Simulation summary

1. trigonal VCrNaCl6 (#163): r²SCAN+U electron mass (in the ab plane) 18 m_e, electron mass (along c) 16 m_e
2. monoclinic SbAs3Se6 (#11): r²SCAN+rVV10 electron mass (along b) 0.14 m_e, electron mass (at 13° from the normal to the bc plane) 0.37 m_e, electron mass (at 13° from c) 1.2 m_e
3. monoclinic MoTaCa2O6 (#11): r²SCAN+U electron mass (along b) 1.2 m_e, electron mass (along [101]) 4.2 m_e, electron mass (at 3° from [10−1]) 22 m_e
4. hexagonal Fe2Cs3Cl9 (#194): r²SCAN+U+rVV10 electron mass (in the ab plane) 30 m_e, electron mass (along c) 25 m_e
5. monoclinic VLiTe3O12 (#3): r2SCAN electron mass (normal to the ab plane) 1.2 m_e, electron mass (along b) 3.1 m_e, electron mass (along a) 3.1 m_e
6. monoclinic Zn2CdRb2S4 (#12): r²SCAN+rVV10 electron mass (along b) 0.25 m_e, electron mass (at 12° from [10−1]) 0.27 m_e, electron mass (at 28° from [101]) 0.29 m_e
7. monoclinic lanthanum cobalt manganite (#12): r²SCAN+U electron mass (along b) 0.92 m_e, electron mass (at 3° from c) 1.1 m_e, electron mass (at 3° from the normal to the bc plane) 2.1 m_e
8. rhombohedral CsSeF6 (#166): r2SCAN electron mass (in the ab plane) 4.3 m_e
9. monoclinic C15H13F (#9): r²SCAN+rVV10 electron mass (along b) 2.1 m_e, electron mass (normal to the bc plane) 2.2 m_e, electron mass (along c) 5.9 m_e
10. monoclinic PaAlMnO5 (#15): r²SCAN+U electron mass (at 7° from c) 44 m_e
11. monoclinic FePbRbBr5 (#15): r²SCAN+U+rVV10 electron mass (at 4° from a) 8.5 m_e, electron mass (along b) 9.1 m_e, electron mass (at 4° from the normal to the ab plane) 23 m_e
12. orthorhombic bismuth titanate (#41): r2SCAN electron mass (along c) 0.95 m_e, electron mass (along b) 0.96 m_e
13. monoclinic Rh2MnK2S6 (#12): r2SCAN electron mass (along b) 2.0 m_e, electron mass (along a) 3.6 m_e, electron mass (normal to the ab plane) 17 m_e
14. monoclinic NbAmO4 (#13): r2SCAN electron mass (at 15° from a) 4.0 m_e, electron mass (at 15° from the normal to the ab plane) 14 m_e
15. RbLi2BiCl6 (R-3): r²SCAN+rVV10 electron mass (in the ab plane) 0.89 m_e, electron mass (along c) 8.4 m_e
16. CaAc2ZrO6 (P21/c): r2SCAN electron mass (along b) 1.2 m_e, electron mass (at 9° from the normal to the ab plane) 1.4 m_e, electron mass (at 9° from a) 4.0 m_e
17. rhombohedral Ga2CaSb2O7 (#155): r2SCAN electron mass (in the ab plane) 0.62 m_e
18. orthorhombic GaNaK2O3 (#67): r2SCAN electron mass (along a) 0.36 m_e, electron mass (along b) 0.40 m_e, electron mass (along c) 0.42 m_e
19. rhombohedral ReBaLi3N3 (#148): r2SCAN electron mass (in the ab plane) 0.70 m_e, electron mass (along c) 2.3 m_e
20. monoclinic RuBrCl3 (#12): r²SCAN+rVV10 electron mass (at 2° from c) 1.9 m_e, electron mass (along b) 3.9 m_e, electron mass (at 2° from the normal to the bc plane) 7.2 m_e
21. rhombohedral Mo2VCrO6 (#146): r²SCAN+U electron mass (in the ab plane) 15 m_e
22. Nb2TeS3 (Pm): r²SCAN+rVV10 electron mass (along b) 1.5 m_e, electron mass (along a) 3.0 m_e, electron mass (normal to the ab plane) 44 m_e
23. trigonal MgCaBaCl6 (#163): r²SCAN+rVV10 electron mass (in the ab plane) 0.71 m_e, electron mass (along c) 0.81 m_e
24. trigonal Hf2UBa3O9 (#164): r²SCAN+U electron mass (in the ab plane) 0.74 m_e, electron mass (along c) 1.4 m_e